* Ni8Sn3 (C2/m): DFT (r2SCAN) lowest ω_opt(Γ) (< 0 if imaginary) 72.08 cm-1
* Al5P3NSb (R3m): DFT (r2SCAN) lowest ω_opt(Γ) (< 0 if imaginary) 51.31 cm-1
* Zn3CaS2Se2 (Amm2): DFT-PBEsol lowest ω_opt(Γ) (< 0 if imaginary) -38.07 cm-1
* Hf2TiS6 (P-3m1): r²SCAN+D3(BJ) lowest ω_opt(Γ) (< 0 if imaginary) 20.57 cm-1
* GaIn4BN6 (P3): SevenNet-l3i5+D3(BJ) (machine-learned potential) lowest ω_opt(Γ) (< 0 if imaginary) 104.2 cm-1
* BiSr3O (Pm-3m): DFT (LDA) lowest ω_opt(Γ) (< 0 if imaginary) 82.41 cm-1
* C2ZnN2S2 (P21/c): rVV10 lowest ω_opt(Γ) (< 0 if imaginary) 24.55 cm-1
* CsRbS2 (Pmc21): PET-OMAD-S+D3(BJ) (machine-learned potential) lowest ω_opt(Γ) (< 0 if imaginary) 35.69 cm-1